formula, space group, functional, energy offset ΔE to the next same-spin valence band [eV]
NaAgF3, "P2_1/c, no. 14", r2SCAN, 0.05